Compound & Space group & Case & Functional & Remark & Defect formation enthalpy ΔH$_f$ [eV] \\
\hline
CuZn$_2$P$_2$O$_8$ & P$\bar{1}$, triclinic & neutral zinc monovacancy, 26-atom cell, from the pure elements & r2SCAN & - & 5.90 \\
K$_2$ZnTe$_2$ & C2/c, monoclinic & neutral interstitial potassium, 30-atom cell, from the pure elements & vdW-DF-C09 & doubtful: it includes the strain energy of another functional's geometry & 0.69 \\
Cu$_3$AsSe$_4$ & I$\bar{4}$2m, tetragonal & neutral arsenic monovacancy, As-rich & r2SCAN & - & 1.59 \\
In$_4$Ga$_2$N$_5$As & P1, triclinic & neutral gallium-on-indium antisite (site 1 of 4), 24-atom cell, from the pure elements & HSE06 & doubtful: it includes the strain energy of another functional's geometry & -0.90 \\
MgPb$_5$S$_2$Se$_4$ & P$\bar{1}$, triclinic & neutral selenium monovacancy (next to 6 Pb), 36-atom cell, from the pure elements & PBEsol & doubtful & 2.03 \\
CaPdO$_3$ & P6$_3$22, hexagonal & neutral interstitial calcium, 30-atom cell, from the pure elements & PBEsol & - & -3.06 \\
Al$_4$SbAs$_3$ & P6$_3$mc, hexagonal & neutral aluminum monovacancy, Al-rich & r2SCAN+rVV10 & - & 3.91 \\
K$_2$GeCl$_6$ & I4/m, tetragonal & neutral hydrogen at an interstitial site, 36-atom cell, from the pure elements & PBEsol & - & 0.60 \\
SrMg$_4$AgZn$_2$ & R$\bar{3}$m, rhombohedral & neutral interstitial zinc, 32-atom cell, from the pure elements & SOGGA & doubtful: it includes the strain energy of another functional's geometry & -0.48 \\
Na$_3$MoO$_3$F$_3$ & R3, rhombohedral & neutral sodium monovacancy (site 2 of 3), 30-atom cell, from the pure elements & r2SCAN+D3(BJ)-ATM & - & 6.30 \\
SrCaSi & Pnma, orthorhombic & neutral silicon monovacancy, Si-rich & r2SCAN & - & 2.64 \\
Cu$_2$ZnI$_4$ & P$\bar{4}$2m, tetragonal & neutral interstitial copper, 28-atom cell, from the pure elements & PBEsol+D3(BJ) & doubtful: it includes the strain energy of another functional's geometry & 2.34 \\
MgH4O2Br2 & C2/m & neutral O interstitial, 27-atom cell, from the pure elements & HSE06 & doubtful: it includes the strain energy of another functional's geometry & 0.97 \\
La3Cu4Zn7 & C2/m & neutral La vacancy (site 1 of 2), 28-atom cell, from the pure elements & MACE-MPA-0 (machine-learned potential) & - & 2.45 \\
GaAl6PAs6 & R3m & neutral Al vacancy (site 3 of 6), 42-atom cell, from the pure elements & PET-MAD-S 1.6 (machine-learned potential) & - & 4.47 \\
Y$_3$RhPd$_2$In$_2$Sn & Cm, monoclinic & neutral rhodium-on-palladium antisite, 27-atom cell, from the pure elements & PET-MAD-S 1.6 (machine-learned potential) & - & 0.18 \\